r2SCAN run on Pb12Ti11TcO35Cl (#99) finished: volume of the unit cell (60 atoms) = 835.8 Å³
LDA run on RbZn4P2As (#123) finished: volume of the unit cell = 160.0 Å³, number of atoms in the cell = 8
r2SCAN+rVV10 run on KLuSnO4 (#14) finished: volume of the unit cell (Z = 8) = 754.9 Å³
r2SCAN run on FeAl2Si (#194) finished: volume of the unit cell (Z = 2) = 104.9 Å³
r2SCAN run on Zr8N5 (Pm) finished: volume of the unit cell = 193.7 Å³, number of formula units Z = 1
r2SCAN+rVV10 run on VMo2PtTe8 (#10) finished: volume of the unit cell (12 atoms) = 319.1 Å³, volume per atom = 26.59 Å³
r2SCAN run on Gd6WO12 (#148) finished: volume of the unit cell (hexagonal axes, Z = 3) = 803.1 Å³
PBE run on Ce3HfO8 (#123) finished: volume of the unit cell (12 atoms) = 155.4 Å³
PBEsol run on RbKLiP (#11) finished: volume of the unit cell (8 atoms) = 234.7 Å³
PBE run on Ge (P43212) finished: volume of the unit cell (12 atoms) = 258.1 Å³
r2SCAN run on NbFeOsAl (#216) finished: volume of the unit cell (16 atoms) = 222.9 Å³
PBEsol run on LaCu2Ag2Si2 (#10) finished: volume of the unit cell = 118.4 Å³, number of atoms in the cell = 7
PBEsol run on Pb2MgSnS4 (#10) finished: volume of the unit cell (Z = 1) = 185.2 Å³
HSE06 run on Na15Zr8ClO24 (#8) finished: volume of the unit cell = 1236 Å³, number of atoms in the cell = 96, volume per atom = 12.87 Å³
r2SCAN+rVV10 run on TlH2SI (#51) finished: volume of the unit cell = 286.1 Å³, number of formula units Z = 2
HISS run on Ag3AsO4 (silver orthoarsenate) (#218) finished: volume of the unit cell = 233.4 Å³, number of formula units Z = 2, volume per atom = 14.59 Å³